DFT results

r²SCAN run on Zn-Al compound Zn16Al13 (I-43m, cubic) finished: states at the Fermi level = 0.26 per eV per atom
r2SCAN+rVV10 run on niobium nickel selenide NbNiSe3 (P2_1/m, monoclinic) finished: states at the Fermi level = 0.43 per eV per atom
r²SCAN run on Cu6GeNbS8 (P63mc) finished: states at the Fermi level = 0.43 per eV per atom
r²SCAN run on cerium silicide Ce3Si2 (P4/mbm, tetragonal) finished: states at the Fermi level = 1.16 per eV per atom
r²SCAN run on Mg-Au-Ga-Sn compound Mg2Au4GaSn (R-3m, rhombohedral) finished: states at the Fermi level = 0.26 per eV per atom
r²SCAN run on neptunium boride NpB4 (P4/mbm, tetragonal) finished: states at the Fermi level = 0.21 per eV per atom
r²SCAN run on francium rhodium oxide Fr2Rh3O4 (Fmmm, orthorhombic) finished: states at the Fermi level = 0.25 per eV per atom
r²SCAN run on Au5CdAl2 (Immm) finished: states at the Fermi level = 0.30 per eV per atom
r²SCAN run on Sc-Mg compound Sc3Mg8 (R-3m, rhombohedral) finished: states at the Fermi level = 0.56 per eV per atom
r²SCAN run on Mn-Ni-Al compound MnNi15Al4 (P4/mmm, tetragonal) finished: states at the Fermi level = 0.52 per eV per atom
r²SCAN run on SrLaNi4 (F-43m) finished: states at the Fermi level = 0.87 per eV per atom
r²SCAN run on Ca-Ag-Ga compound Ca4AgGa3 (Pmm2, orthorhombic) finished: states at the Fermi level = 0.61 per eV per atom
r²SCAN run on barium lanthanum manganese silicide BaLa2Mn6Si6 (I4/mmm, tetragonal) finished: states at the Fermi level = 0.38 per eV per atom
r²SCAN run on antiperovskite Y3InC finished: states at the Fermi level = 0.067 per eV per atom
r²SCAN run on Ba5Au2Zn (I4/mcm) finished: states at the Fermi level = 0.81 per eV per atom
r²SCAN run on Hf-Mo-Ni compound Hf2MoNi (P4/mmm, tetragonal) finished: states at the Fermi level = 0.79 per eV per atom
r²SCAN run on Hf2RuPd (Fm-3m) finished: states at the Fermi level = 0.71 per eV per atom
r²SCAN run on Mg-Ag-Ga compound Mg2AgGa3 (Pmm2, orthorhombic) finished: states at the Fermi level = 0.31 per eV per atom
r²SCAN run on Mg14CrBi (Amm2) finished: states at the Fermi level = 0.36 per eV per atom
r²SCAN run on Ca3IrN3 (Cmcm) finished: states at the Fermi level = 0.42 per eV per atom
r²SCAN run on magnesium copper germanide Mg3Cu8Ge (R3m, rhombohedral) finished: states at the Fermi level = 0.36 per eV per atom
r²SCAN run on Sc4Ru2PdZn (R-3m) finished: states at the Fermi level = 0.55 per eV per atom
r²SCAN run on Ca-Sc-Pd compound Ca2ScPd9 (P4/mmm, tetragonal) finished: states at the Fermi level = 0.67 per eV per atom
r²SCAN run on Sc-Nb compound ScNb5 (Cmmm, orthorhombic) finished: states at the Fermi level = 1.22 per eV per atom